First-principles data

DFT-r2SCAN gives orthorhombic Hf3FeRh2GaAl2 (Imm2, orthorhombic) a formation enthalpy of -0.70 eV/atom.
r2SCAN+rVV10 shifted to the HSE06 gap gives monoclinic C35H27N3O2 (C2, monoclinic) a static index of refraction (electronic only) of 1.78, a high-frequency dielectric constant of 3.17, a refractive index n (λ = 589 nm) of 1.83, a Δn (long-wavelength limit) of 0.098, a Δn(589 nm) of 0.112 and a νd of 21.
r2SCAN+rVV10 with HSE06 band edges predicts that Ia-3 In2O3(100) on Fm-3m Rb2PtCl6(100) has a valence-band offset (film minus the substrate) of -0.10 eV and a conduction-band offset (film minus the substrate) of -0.51 eV.
DFT-r2SCAN gives cubic TiCoRuSi (titanium cobalt ruthenium silicide) (F-43m, cubic) a wavelength of the reflectance dip of 600 nm and a R at the reflectance dip of 43 %.
r2SCAN+rVV10 predicts that monoclinic Zr2Se3S3 (Pm, monoclinic) has a bulk-to-shear modulus ratio of 1.77, a longitudinal speed of sound of 3.75 km s⁻¹, a shear wave velocity of 2.13 km s⁻¹, an average sound velocity of 2.37 km s⁻¹, a ΘD of 248 K and a κL,min of 0.55 W/m·K.
r2SCAN shifted to the HSE06 gap gives orthorhombic TbMoB4 (terbium molybdenum boride) (Pbam, orthorhombic) (remark: 4f levels left out) a calculated E_onset − Eg of 0.14 eV, a threshold energy for direct absorption of 10 per micrometer of 0.96 eV, a direct absorption coefficient at 589 nm of 53 per μm and a photovoltaic efficiency limit of a 0.5 μm film from direct optical transitions of 12.1 %.
DFT-r2SCAN gives KBa3NbO6 (R-3c) (at 300 K) an a-axis lattice thermal conductivity of 2.7 W/m·K, a lattice thermal conductivity κl in the b direction of 2.7 W/m·K and a κL,c of 2.9 W/m·K.
r2SCAN+SOC gives electron carriers in orthorhombic KAuS (potassium gold sulfide) (Cmcm, orthorhombic) a maximum S²σ/τ at room temperature of 4.6 ×10¹⁰ W/(m K² s), a maximum S²σ/τ at 600 K of 17 ×10¹⁰ W/(m K² s) and a maximum S²σ/τ at 900 K of 38 ×10¹⁰ W/(m K² s).